Q: What does GGA-PBEsol give for MAX-phase Zr₂GaC?
A: The cell volume V (8 atoms) is 132.8 Å³ and the volume per atom is 16.60 Å³.

Q: What does r²SCAN give for Na₄CdO₃ (space group #44)?
A: The cell volume V is 238.6 Å³, the number of atoms in the cell is 16 and the volume per atom is 14.91 Å³.

Q: What does r²SCAN give for Ga₄Cl₇ (space group #166)?
A: The cell volume V (hexagonal axes) is 1786 Å³, the number of formula units Z is 6 and the volume per atom is 27.07 Å³.

Q: What does HSE give for Y2MgZrO6 (space group P21/c)?
A: The cell volume V is 243.4 Å³ and the number of atoms in the cell is 20.

Q: What does r²SCAN give for TiNbGeC (space group #164)?
A: The cell volume V is 110.8 Å³ and the number of atoms in the cell is 8.

Q: What does r2SCAN+U give for Mn₃OF₅ (space group #2)?
A: The cell volume V is 219.6 Å³, the number of formula units Z is 2 and the volume per atom is 12.20 Å³.

Q: What does r2SCAN+rVV10 give for Y₆Si₂TeSe₃ (space group #12)?
A: The cell volume V is 604.6 Å³ and the number of formula units Z is 2.

Task: estimate the r²SCAN result for Ca₄Zr₄O₁₁ (space group #38).
Answer: cell volume V 532.1 Å³, number of atoms in the cell 38 and volume per atom 14.00 Å³

Task: estimate the SevenNet-l3i5 (machine-learned potential) result for Rh₅CoAl₆ (space group #65).
Answer: cell volume V (Z = 2) 319.2 Å³

Task: estimate the r2SCAN+SOC result for MoSi2-type Au2Al (space group I4/mmm).
Answer: cell volume V (Z = 2) 97.59 Å³ and volume per atom 16.26 Å³

Q: What does HSE give for ZrPtSi₂ (space group #166)?
A: The cell volume V (hexagonal axes, Z = 3) is 195.2 Å³.

Task: estimate the r²SCAN result for Ca₂Au₃Sb (space group #25).
Answer: cell volume V (6 atoms) 139.6 Å³